First-principles data

Q: What does DFT (r2SCAN) give for orthorhombic Hf₃Nb₂B₆ [Cmmm]?
A: The distance to the convex hull is 5 meV/atom, the atomization energy per atom is 7.17 eV/atom, the DOS at E_F is 0.28 per eV per atom, the bare Sommerfeld coefficient is 7.2 mJ/(mol K²), the density ρ is 10.31 g/cc and the ΔE_f with SOC is -0.893 eV/atom.

Task: estimate the DFT (r2SCAN) result for Mg4Zn [I4/m].
Answer: distance to the convex hull 40 meV/atom, atomization energy per atom 1.67 eV/atom, DOS at E_F 0.36 per eV per atom, bare Sommerfeld coefficient 4.25 mJ/(mol K²) and density ρ 2.63 g/cc

Q: What does DFT (r2SCAN) give for tetragonal ZrIr₅Al₄ [P4/mmm]?
A: The distance to the convex hull is 0.0 meV/atom, the atomization energy per atom is 6.61 eV/atom, the DOS at E_F is 0.21 per eV per atom, the bare Sommerfeld coefficient is 4.9 mJ/(mol K²), the density ρ is 13.54 g/cc and the ΔE_f with SOC is -1.014 eV/atom.

Q: What does DFT (r2SCAN) give for SrTiRh [P4/nmm]?
A: The distance to the convex hull is 88 meV/atom, the atomization energy per atom is 4.43 eV/atom, the DOS at E_F is 0.99 per eV per atom, the bare Sommerfeld coefficient is 6.99 mJ/(mol K²) and the density ρ is 5.00 g/cc.

Q: What does DFT (r2SCAN) give for monoclinic CaCu₃Si₂ [C2/m]?
A: The distance to the convex hull is 57 meV/atom, the atomization energy per atom is 4.15 eV/atom, the DOS at E_F is 0.42 per eV per atom, the bare Sommerfeld coefficient is 5.94 mJ/(mol K²) and the density ρ is 5.07 g/cc.

Task: estimate the DFT (r2SCAN) result for tetragonal CrPt₂Cu [P4/mmm].
Answer: distance to the convex hull 20 meV/atom, atomization energy per atom 5.00 eV/atom, DOS at E_F 0.45 per eV per atom, bare Sommerfeld coefficient 4.20 mJ/(mol K²), density ρ 15.02 g/cc and ΔE_f with SOC -0.300 eV/atom

Q: What does DFT (r2SCAN) give for YSc2HfRh4 [R-3m]?
A: The distance to the convex hull is 19 meV/atom, the atomization energy per atom is 6.01 eV/atom, the DOS at E_F is 0.61 per eV per atom, the bare Sommerfeld coefficient is 11.52 mJ/(mol K²), the density ρ is 9.05 g/cc and the ΔE_f with SOC is -0.973 eV/atom.

Q: What does DFT (r2SCAN) give for PtAg5Au4 [P4/mmm]?
A: The distance to the convex hull is 16 meV/atom, the atomization energy per atom is 3.44 eV/atom, the DOS at E_F is 0.28 per eV per atom, the bare Sommerfeld coefficient is 6.6 mJ/(mol K²), the density ρ is 14.78 g/cc and the ΔE_f with SOC is -0.058 eV/atom.

Q: What does DFT (r2SCAN) give for trigonal CaAu₂ZnGa₂ [P3̄m1]?
A: The distance to the convex hull is 47 meV/atom, the atomization energy per atom is 3.16 eV/atom, the DOS at E_F is 0.31 per eV per atom, the bare Sommerfeld coefficient is 4.32 mJ/(mol K²), the density ρ is 9.10 g/cc and the ΔE_f with SOC is -0.491 eV/atom.

Task: estimate the DFT (r2SCAN) result for FeCo5Pt6 [Immm].
Answer: distance to the convex hull 11 meV/atom, atomization energy per atom 5.38 eV/atom, DOS at E_F 0.71 per eV per atom, bare Sommerfeld coefficient 20.3 mJ/(mol K²), density ρ 15.61 g/cc and ΔE_f with SOC -0.171 eV/atom

Q: What does r2SCAN+rVV10 give for monoclinic Dy₂Y₂BICl₄ [C2/m] (remark: 4f levels left out)?
A: The distance to the convex hull is 18 meV/atom, the DOS at E_F is 0.37 per eV per atom, the bare Sommerfeld coefficient is 8.7 mJ/(mol K²), the density ρ is 4.94 g/cc and the ΔE_f with SOC is -1.860 eV/atom.

Task: estimate the DFT (r2SCAN) result for Sc8Si3Te4S [R-3m].
Answer: distance to the convex hull 18 meV/atom, atomization energy per atom 4.90 eV/atom, DOS at E_F 0.33 per eV per atom, bare Sommerfeld coefficient 12.5 mJ/(mol K²), density ρ 4.51 g/cc and ΔE_f with SOC -1.255 eV/atom